With GGA-PBE, we obtain for CuCo (C2/m) a volume of the unit cell (8 atoms) of 92.15 Å³. Calculations on SrSF (C2/m) with r²SCAN yield a volume of the unit cell of 234.7 Å³ and a number of atoms in the cell of 12. With DFT-LDA, we obtain for SnGeO₂ (P4/nmm) a volume of the unit cell of 119.1 Å³ and a number of formula units Z of 2. With r²SCAN, we obtain for GaTi₃Mn₂S₈ (R3̄m) (remark: not the ground state; doubtful) a volume of the unit cell (hexagonal axes) of 812.5 Å³ and a number of formula units Z of 3. Calculations on SnIr (Pm3̄m) with GGA-PBEsol yield a volume of the unit cell (Z = 1) of 34.33 Å³ and a volume per atom of 17.16 Å³. With r2SCAN+rVV10, we obtain for Cd₄Te₃S (Pmm2) a volume of the unit cell of 255.4 Å³ and a number of formula units Z of 1. Calculations on MoPtSe₄ (P3m1) with rev-vdW-DF2 yield a volume of the unit cell (6 atoms) of 128.7 Å³. With r²SCAN, we obtain for Li6Tl2Si (Cmmm) a volume of the unit cell (Z = 2) of 345.6 Å³. Calculations on Sn₂Rh₃Ba (P6/mmm) with r2SCAN+SOC yield a volume of the unit cell of 126.4 Å³ and a number of formula units Z of 1. Calculations on Al₄FeCo₂ (I4mm) with r²SCAN yield a volume of the unit cell (Z = 2) of 182.5 Å³. Calculations on Sm₄N₂Se₃ (C2/m) with r²SCAN yield a volume of the unit cell (Z = 2) of 442.1 Å³. Calculations on triclinic CuWO4 (P-1) with HSE yield a volume of the unit cell (12 atoms) of 136.7 Å³ and a volume per atom of 11.39 Å³. Calculations on 1T-ZrTe2 (P-3m1) with DFT-LDA yield a volume of the unit cell of 83.17 Å³ and a number of formula units Z of 1. With r2SCAN+rVV10, we obtain for ZnNaAsS₄ (I4̄) a volume of the unit cell of 339.8 Å³, a number of atoms in the cell of 14 and a volume per atom of 24.27 Å³. Calculations on Rb₂Te₅ (C2/m) with r2SCAN+rVV10 yield a volume of the unit cell of 544.0 Å³ and a number of atoms in the cell of 14. Calculations on ordered GaAs₀.₇₅P₀.₂₅ (P4̄3m) with GGA-PBEsol yield a volume of the unit cell of 176.1 Å³ and a number of atoms in the cell of 8. With DFT-LDA, we obtain for ZnIrZr (Cmcm) a volume of the unit cell (12 atoms) of 192.5 Å³ and a volume per atom of 16.04 Å³. Calculations on Lu₂La₂Si₂O (I4/mmm) with HSE yield a volume of the unit cell (Z = 2) of 324.7 Å³ and a volume per atom of 23.19 Å³. With HSE, we obtain for PdNa₂H₄ (I4/mmm) a volume of the unit cell of 184.8 Å³ and a number of formula units Z of 2. Calculations on CoCs₂Cl₄F₂ (I4/mmm) with GGA-PBEsol (remark: doubtful) yield a volume of the unit cell (18 atoms) of 470.8 Å³. Calculations on Cd₃ZnS₄ (P4̄3m) with PET-OMAD-S+D3(BJ) (machine-learned potential) yield a volume of the unit cell of 180.7 Å³, a number of formula units Z of 1 and a volume per atom of 22.58 Å³. With PET-OMat-S+D3(BJ) (machine-learned potential), we obtain for ThSrBr₆ (R3̄) a volume of the unit cell (hexagonal axes) of 870.0 Å³ and a number of atoms in the cell of 24. With GGA-PBEsol, we obtain for GaPtSi (P4/nmm) a volume of the unit cell (6 atoms) of 99.47 Å³. Calculations on BiCaK (P6₃/mmc) with r2SCAN+rVV10 yield a volume of the unit cell of 198.5 Å³ and a number of formula units Z of 2.